Within PBEsol, smithsonite (ZnCO3) (R-3c) is found to have an elastic Debye temperature of 557.0 K.
Sr2PbO3 (Immm) was studied in PBEsol, where its elastic Debye temperature equals 316.3 K.
intermetallic RhIrAl2 (P4/mmm) was studied in r2SCAN, where its elastic Debye temperature equals 451.5 K.
Within PBEsol, cristobalite-type BAsO4 (I-4) (at 9 GPa) is found to have an elastic Debye temperature of 503.0 K.